EuS (#225) by DFT (PBE) → total spin moment per formula unit 7.00 μB
In2NpF4 (P-1) by r2SCAN+rVV10 → total magnetic moment per formula unit 0.02 μB
FeGe2 (#140) by DFT (r2SCAN) (remark: other calculations of this phase find no net moment) → total magnetic moment 1.69 μB/formula unit
LiOH (#160) by DFT (r2SCAN) → total spin moment per formula unit 0.00 μB
AcPt (Pnma) by DFT (PBE) → total magnetic moment per formula unit 0.00 μB
SrNi2O3 (Pmmn) by PBE+U → total spin moment per formula unit 0.00 μB
Zn2GaTaN4 (I-42m) by DFT (r2SCAN) → net moment 0.00 μB/formula unit
K2Pt3S4 (#69) by hybrid DFT (HSE06) → total spin moment 0.00 μB/formula unit
LiScSi2O6 pyroxene (#15) by DFT (r2SCAN) → net magnetic moment 0.00 μB/formula unit
Tl3TaTe4 (#217) by r2SCAN+rVV10 → total magnetic moment 0.00 μB/formula unit
CrCu3Se4 (#215) by DFT (PBEsol) → total magnetization 1.00 μB per formula unit
SnNi2S3 (#164) by DFT (LDA) (remark: doubtful) → total magnetic moment per formula unit 0.00 μB
RuFe3Al4 (P4/mmm) by DFT (r2SCAN) (remark: doubtful: it relaxed to a cell whose proportions differ from the given one's by over 8%; other calculations of this phase find no net moment) → total magnetic moment per formula unit 5.93 μB
Pd4PtAgAu2 (#123) by DFT (r2SCAN) → net moment 0.00 μB/formula unit
CeCuAs2 (P4/nmm) by DFT (PBE) → net moment 0.00 μB/formula unit
MgFe2Rh4Hg2H (#139) by DFT (r2SCAN) → net magnetic moment 0.00 μB per formula unit